Simulation summary

ordered Mg<sub>0.5</sub>Zn<sub>0.5</sub>Hf<sub>2</sub> (space group P4/mmm) by r²SCAN → shear modulus 44.2 GPa, E 114 GPa, Poisson coefficient 0.29, density ρ 10.6 g/cc, bulk modulus 87.5 GPa, universal elastic anisotropy index 6.6
ordered CaAs<sub>0.25</sub>P<sub>2.75</sub> (space group P1) by PBEsol → mean atomic volume 21 Å^3/atom
La2Pd4AuP3 (space group P-4m2) by r²SCAN → lanthanum electric field gradient (V<sub>zz</sub>) 1.09 ×10²¹ V/m², absolute value of eQV_zz/h at the lanthanum nucleus 5.44 MHz, highest zero-field quadrupole resonance frequency of the La nuclei 1.15 MHz
FeMnXeF<sub>8</sub> (space group P2/m) by r²SCAN+rVV10 → formation energy per atom -2.2 eV per atom
C<sub>11</sub>H<sub>11</sub>BF<sub>2</sub>O<sub>3</sub>S (space group P-1) by r²SCAN+rVV10 shifted to the HSE06 gap → refractive index n (λ → ∞) 1.86, electronic dielectric constant 3.45, refractive index at 589 nm 2.01, birefringence in the long-wavelength limit 0.693, optical anisotropy Δn (589 nm) 0.993, direct optical absorption onset E<sub>onset</sub> at 1 μm⁻¹ 3.10 eV
Cm<sub>2</sub>(C<sub>2</sub>O<sub>4</sub>)<sub>3</sub>·6H<sub>2</sub>O (space group P-1) by r²SCAN+rVV10 → M<sub>tot</sub> 0.00 μB per formula unit
BaTlBi (space group P3m1) by r²SCAN+rVV10 → electron band mass 0.24 m₀
PtPdS<sub>2</sub> (space group I4<sub>1</sub>22), temperature: 300 by r²SCAN → largest principal value of the r2SCAN BTE lattice thermal conductivity tensor at 300 K 39.06 W/(m K), direction-averaged phonon thermal conductivity of the isotopically pure crystal at 300 K from the Boltzmann transport equation with r2SCAN 40.76 W/(m K), four-phonon (4ph) share of scattering among the phonons responsible for heat transport at 300 K from the Peierls–Boltzmann equation in r2SCAN 13.2 %, cutoff MFP giving half of the total lattice thermal conductivity at 300 K by the BTE with the r2SCAN meta-GGA 159.2 nm, κ<sub>L</sub> along a at 300 K (BTE, r2SCAN) 39.06 W/(m K), b-axis lattice thermal conductivity at 300 K from the Boltzmann transport equation with r2SCAN 39.06 W/(m K)
BiSn<sub>2</sub>Pd<sub>8</sub> (space group Immm) by r²SCAN → density of states at the Fermi level with spin-orbit coupling 0.36 per eV per atom
Er<sub>2</sub>PmK<sub>3</sub>Te<sub>6</sub> (space group C2/m) by r²SCAN+rVV10 (remark: 4f levels left out) → E_above_hull 2 meV per atom, density ρ 5.39 g/cc, SOC-corrected formation energy -1.633 eV per atom
Nb<sub>3</sub>SiN (space group Cmcm) by r²SCAN → single-crystal elastic constant C11 373 GPa, single-crystal elastic constant C12 164 GPa, single-crystal elastic constant C13 176 GPa, single-crystal elastic constant C22 350 GPa, single-crystal elastic constant C23 157 GPa, single-crystal elastic constant C33 454 GPa
Ga<sub>6</sub>RuSr<sub>2</sub> (space group P-3m1) by r²SCAN → shortest Ru–Ga distance 2.56 Å, shortest Sr–Ga distance 3.16 Å
Co<sub>4</sub>PrB<sub>4</sub> (space group P4<sub>2</sub>/n) by r²SCAN → absolute value of eQV_zz/h at the boron nucleus 1.15 MHz, highest zero-field quadrupole resonance frequency of the B nuclei 0.601 MHz
Ag2HgIrF8 (space group P2/m) by HSE06 → calculated smallest direct band-gap energy E<sub>g</sub>,dir 1.79 eV
RuMn<sub>3</sub>Cu<sub>3</sub>CaO<sub>12</sub> (space group R-3) by r²SCAN+U → absolute value of eQV_zz/h at the copper nucleus 49.8 MHz, highest zero-field quadrupole resonance frequency of the Cu nuclei 25.0 MHz, manganese electric field gradient (V<sub>zz</sub>) 3.52 ×10²¹ V/m², EFG asymmetry (Mn) 0.34, absolute value of eQV_zz/h at the manganese nucleus 28.1 MHz, highest zero-field quadrupole resonance frequency of the Mn nuclei 8.25 MHz
GdHICl (space group P-3m1) by r²SCAN+rVV10 → E_above_hull 11 meV per atom, cohesive energy per atom 4.07 eV per atom, density ρ 5.68 g/cc, SOC-corrected formation energy -1.718 eV per atom
β-gallium(III) oxide, lead atom occupying a gallium lattice site (Pb<sub>Ga</sub>), crystallographic site 4i, (x, y, z) = (0.34, 0, 0.19) by r²SCAN with HSE06 band edges → charge-state transition level (0/-) referenced to the VBM 3.38 eV, charge-state transition level (0/-) under the CBM 0.80 eV
Ni<sub>9</sub>ScLa<sub>2</sub> (space group R-3m) by SevenNet-0 (machine-learned potential) → elastic constant C<sub>44</sub> 32.91 GPa, Poisson's ratio (Voigt–Reuss–Hill average) 0.363, isotropic aggregate V<sub>P</sub> 4.689 km/s, polycrystalline transverse sound velocity 2.172 km/s, elastic Debye temperature θ<sub>D</sub> 298.2 K
amorphous Al<sub>40</sub>O<sub>60</sub>, potassium interstitial defect (K<sub>i</sub>), average over sites by HSE06 (remark: this method failed its lab check; a learned potential made the glass; the carrier often lies away from the defect) → charge-state transition level (+/0) referenced to the VBM 5.28 eV, charge-state transition level (+/0) under the CBM 0.18 eV
Ru<sub>3</sub>MoSc<sub>2</sub> (space group Cmmm) by r²SCAN → ρ × λ (worst axis) 32.9 ×10⁻¹⁶ Ω m²
Pt<sub>2</sub>IrRh (space group P4mm) by r²SCAN → rhodium electric field gradient (V<sub>zz</sub>) -1.16 ×10²¹ V/m², EFG asymmetry (Rh) 0.00
SnSe<sub>2</sub> (tin(IV) selenide) (space group R-3m), electrons as charge carriers by r²SCAN with spin–orbit coupling (remark: The undoped crystal's own electrons and holes change the coefficient by 10 μV/K or more up to 10¹⁸ per cm³ at 600 K and up to 10¹⁹ at 900 K, and the second set's often at heavier doping and lower temperature too. Those values hang on the gap, and on giving electrons and holes the same relaxation time. r2SCAN usually makes a gap too narrow. HSE06 gives these bands a gap of 0.95 eV) → 600 K Seebeck coefficient when doped to 1e+18 carriers per cubic centimeter -396 uV/K, 600 K Seebeck coefficient when doped to 1e+19 carriers per cubic centimeter -354 uV/K, 600 K Seebeck coefficient when doped to 1e+20 carriers per cubic centimeter -171 uV/K, 600 K Seebeck coefficient when doped to 1e+21 carriers per cubic centimeter -50 uV/K
Rb<sub>2</sub>NiF<sub>6</sub> (rubidium hexafluoronickelate(IV)) (space group Fm-3m) by r²SCAN+U → rubidium electric field gradient (V<sub>zz</sub>) 0.00 ×10²¹ V/m², nickel electric field gradient (V<sub>zz</sub>) 0.00 ×10²¹ V/m², fluorine electric field gradient (V<sub>zz</sub>) 21.5 ×10²¹ V/m², EFG asymmetry (F) 0.00
Al<sub>3</sub>WHf<sub>2</sub> (space group R-3m) by r²SCAN → formation energy per atom -0.4 eV per atom
Ga<sub>3</sub>ZnAg<sub>4</sub>Ca<sub>2</sub> (space group P-4m2) by r²SCAN → Ca 3d contribution to N(E<sub>F</sub>) in states per eV per Ca atom 0.53, Ag 4d contribution to N(E<sub>F</sub>) in states per eV per Ag atom 0.073, Zn 3d contribution to N(E<sub>F</sub>) in states per eV per Zn atom 0.008, Ga 4s contribution to N(E<sub>F</sub>) in states per eV per Ga atom 0.052, Ga 4p contribution to N(E<sub>F</sub>) in states per eV per Ga atom 0.79
amorphous HfO<sub>2</sub>-Ta<sub>2</sub>O<sub>5</sub>-SiO<sub>2</sub> (molar ratio 68.2:17.6:14.1) by r²SCAN+rVV10 (remark: a learned potential made the glass) → vibrational specific heat (harmonic, T = 500 K) 0.350 J/g·K, vibrational specific heat (harmonic, T = 600 K) 0.364 J/g·K
NbBaP<sub>2</sub>O<sub>8</sub> (space group C2/m), ε_[100] = +1.5%, uniaxial by PBEsol → mean atomic volume 15 Å^3/atom
PtRh<sub>3</sub>La<sub>2</sub>P<sub>4</sub> (space group C222), neutral carbon interstitial defect (C<sub>i</sub>), supercell size: 30 atoms, reference: pure elements by r²SCAN+SOC (remark: doubtful: it includes the strain energy of another functional's geometry) → formation energy E<sub>f</sub> 2.2 eV
IrRuMnGe (space group F-43m), (110) surface plane, 4.2 Å thick film by r²SCAN (remark: doubtful) → magnetic moment 0.8 μ_B/atom
AuIr<sub>2</sub>La<sub>4</sub> (space group Pnma) by r²SCAN → mean atoms-in-molecules (AIM) basin volume for La 24.7 Å3, mean atoms-in-molecules (AIM) basin volume for Ir 33.9 Å3, mean atoms-in-molecules (AIM) basin volume for Au 37.5 Å3
β-UNiO<sub>4</sub> by r²SCAN+U → single-crystal elastic constant C11 315 GPa, single-crystal elastic constant C12 48.3 GPa, single-crystal elastic constant C13 15.6 GPa, single-crystal elastic constant C22 283 GPa, single-crystal elastic constant C23 66.5 GPa, single-crystal elastic constant C33 236 GPa
Ga<sub>2</sub>MgSc<sub>2</sub> (space group P4/mbm) by r²SCAN → bulk modulus K 76 GPa